Ti₆PtSn₂ in P6̄2m, no. 189; DFT-PBEsol; calculated VBM–CBM gap: 0.00 eV